DFT results

crystal	symmetry	system	functional	remark	result	lab value
60In2O3·40ZnO glass	-	-	r²SCAN+rVV10	a learned potential made the glass	density 6.611 g/cm³; E-modulus 106.084 GPa; average cation CN 5.254; average bond length 2.126 Å; formation energy -1.724 eV per atom	-
La3P2Se	No. 164	-	r²SCAN+rVV10	-	n(La 5d) per atom summed over filled states 2.0; n(La 4f) per atom summed over filled states 0.2; band center ε_4f − EF of occupied La states -2.37 eV; n(P 3p) per atom summed over filled states 3.8; band center ε_3p − EF of occupied P states -2.47 eV; n(Se 4p) per atom summed over filled states 4.6	-
P3121 Se(10-10) on F-43m InP(111)B	-	-	r²SCAN+rVV10 with HSE06 band edges	-	hole barrier from the film into the substrate -0.27 eV; electron barrier from the substrate into the film -0.08 eV	-
pseudo-hollandite TlCr5Se8	-	-	r2SCAN meta-GGA	-	spin moment at the Cr site 2.94 μ_B	-
Ti5Zn2C3	No. 166	-	r2SCAN meta-GGA	-	Ti 3d partial density of states at the Fermi level per eV per Ti atom 0.61; Zn 3d partial density of states at the Fermi level per eV per Zn atom 0.014; C 2p partial density of states at the Fermi level per eV per C atom 0.062	-
Na4InIr3S8	R-3m	-	r2SCAN meta-GGA	-	n(In 5s) per atom summed over filled states 1.0; occupied In 5s band centre relative to the VBM -6.14 eV; n(In 5p) per atom summed over filled states 1.6; n(Ir 5d) per atom summed over filled states 7.6; occupied Ir 5d band centre relative to the VBM -2.43 eV; n(S 3p) per atom summed over filled states 4.7	-
Hf8CoPd9Sn8	F-43m	-	r2SCAN meta-GGA	-	V/N 19.9 Å³ per atom	-
NaTmS2	No. 166	-	HSE06 hybrid DFT	-	high-frequency relative permittivity 4.61; refractive index n 2.15; Δn 0.237; sub-gap reflectivity R 0.133; electronic contribution to the polarizability 11.4 Å³ per formula unit	-
K2SrAcO4	No. 10	-	r2SCAN meta-GGA	-	Sr 4d partial density of states at the Fermi level per eV per Sr atom 0.11; Ac 6d partial density of states at the Fermi level per eV per Ac atom 0.016; Ac 5f partial density of states at the Fermi level per eV per Ac atom 0.091; O 2p partial density of states at the Fermi level per eV per O atom 0.79	-
tin(IV) sulfate	No. 12	-	r²SCAN+rVV10	-	zz component of the Sn electric-field-gradient tensor in its principal axis system -11.2 ×10²¹ V/m²; asymmetry parameter η of the Sn EFG tensor 0.86; zz component of the S electric-field-gradient tensor in its principal axis system -5.32 ×10²¹ V/m²; asymmetry parameter η of the S EFG tensor 0.04; S quadrupolar coupling constant CQ (absolute value) 8.92 MHz; maximum sulfur nuclear quadrupole resonance (NQR) frequency 4.46 MHz	-
LaMgGe	No. 129	-	r2SCAN meta-GGA	-	Im ε_inter at ħω = 3 eV 19; Im ε_inter at ħω = 5 eV 6.8	-
AgCuO2	No. 12	-	PBEsol+DMFT	-	highest long-lived on-site d-electron moment in the paramagnetic (PM) phase 0.211 μ_B; largest instantaneous d-shell magnetic moment 0.796 μ_B; quasiparticle mass enhancement 1.371	-
Ca2PI	No. 160	-	PET-OMAD-S (machine-learned potential)	-	wavenumber of the lowest-lying optical phonon at the Brillouin zone centre (negative if imaginary) 58.16 cm-1; average lattice thermal conductivity at 300 K 1.947 W/m·K; κL (⊥ c, 300 K) 2.337 W/m·K; κL along the c axis at 300 K 1.168 W/m·K; isotopically pure lattice thermal conductivity κ_pure at 300 K, averaged over x, y and z 1.954 W/m·K	-
ordered Mg0.75Zn0.25O	No. 31	-	r2SCAN meta-GGA	-	calculated Eg 3.44 eV	-
Cu3Al2GaSe6	C2	-	rVV10	doubtful: the cells may differ in a second way, such as a distortion that only some of them made, so their differences needn't come from the stated change	directionally averaged hole effective mass (harmonic mean) 0.425 m_0	-
CdBeS2	No. 33	Be vacancy (V_Be), in the growth that favours it most	r²SCAN with HSE06 band edges	further charges may be stable	defect formation energy at the valence band maximum (q = +4) 1.25 eV; defect formation energy at the valence band maximum (q = +2) 0.65 eV; defect formation energy at the valence band maximum (q = 0) 2.07 eV; defect formation energy at the valence band maximum (q = -1) 3.35 eV; defect formation energy at the valence band maximum (q = -2) 4.87 eV	-
KAlMo2O8	P-3m1	-	r2SCAN meta-GGA	-	static k value 6.6	-
zincblende gallium bismuthide	-	-	DFT-LDA	-	electronic DOS in a window of about ±0.4 eV centered on the Fermi energy 0.103 states/eV per atom	-
CrNi4Au3	No. 139	-	PET-OMat-S (machine-learned potential)	-	Voigt–Reuss–Hill shear modulus 57.36 GPa; E_Hill 149.0 GPa; elastic stiffness constant C11 187.8 GPa; elastic stiffness constant C12 95.93 GPa; elastic stiffness constant C13 101.0 GPa; elastic stiffness constant C33 147.2 GPa	-
CaLa4Y15	P4/mmm	-	r2SCAN meta-GGA	-	V/N 35.0 Å³ per atom	-
tin diselenide	No. 205	-	TASK	-	calculated Eg 0.30 eV	SnSe2 (P-3m1): band gap = 1.0 eV
CoNi2OsRh2IrPt3	P4mm	-	r2SCAN meta-GGA	-	shear modulus μ 132 GPa; E-modulus 339 GPa	-
Zr2AgCu	No. 99	on the lattice of Ti2AgCu	GGA-PBEsol	-	calculated Eg 0.00 eV	-
ZrTiO3	Ibca	-	r²SCAN+U	-	calculated smallest direct gap 0.92 eV	-